DFT results

| crystal | symmetry | theory | remark | total spin moment per formula unit [μB] |
|---|---|---|---|---|
| Li2TmMg6 | P-31m | r2SCAN | 4f moments left out; the magnetic order is undecided | 0.2 |
| Mn3CrMo4 | P4/mmm | vdW-DF-C09 | - | 0.00 |
| NiMg2O3 | C2/m | r2SCAN+U | - | 0.00 |
| Pb4CuMnSc2 | Amm2 | r2SCAN | another spin order may be lower | 3.38 |
| Ga2MnTi | I4/mmm | r2SCAN | - | 0.00 |
| CoNa4O4 | P-1 | r2SCAN | - | 0.00 |
| WOSe2 | Cmme | r2SCAN+rVV10 | - | 0.00 |
| ReTiS2Se2 | P3m1 | PBE | - | 0.47 |
| CrMo2N | P6_3/mmc | r2SCAN | another spin order may be lower | 2.38 |
| PbRhMg5 | P4/mmm | r2SCAN | - | 0.00 |
| Pt3Pd3CoMn | Pmm2 | r2SCAN | another spin order may be lower | 8.23 |
| malayaite (SnCaSiO5) | - | r2SCAN | - | 0.00 |
| BiHoS3 | Pnma | r2SCAN | 4f moments left out | 0.00 |
| Zr2Si | I4/mmm | r2SCAN | - | 0.00 |
| SnRh2As | Pmn2_1 | r2SCAN | - | 0.00 |
| Ti2CuLiO3 | P4/mmm | r2SCAN | - | 0.00 |
| MgBaSi | P4/nmm | r2SCAN | - | 0.00 |
| NiClI | R3m | revPBE | other calculations of this phase find no net moment | 2.00 |
| Pd9CoMn2 | P4/mmm | EV93 | - | 12.24 |
| Pu2BiK3O9 | Cm | r2SCAN | - | 0.00 |
| V2Ga4O9 | P-3c1 | r2SCAN | - | 0.00 |
| Ni4SrSi4 | I4/m | r2SCAN | - | 0.00 |
| Pt3Mn2TiSb3 | Imm2 | r2SCAN+rVV10 | - | 9.0 |
| Ti2Sr2O5 | P4/mmm | PBEsol | - | 0.00 |
| AlLi2NaH6 | P-1 | r2SCAN | - | 0.00 |
| Sb4AsF15 | Ama2 | r2SCAN | - | 0.00 |
| YTaN2 | P63/mmc | r2SCAN | - | 0.00 |
| Ni3PtCu3 | P63/m | r2SCAN | - | 2.12 |
| Ni2NaSbAs2 | P6_3/mmc | r2SCAN | - | 0.00 |
| Al2PtEu | Cmcm | PBEsol+SOC | other calculations of this phase find no net moment | 6.93 |
| Sr4Ru2TeO12 | C2/m | r2SCAN | - | 0.00 |
| InKOS | I2_12_12_1 | r2SCAN | - | 0.00 |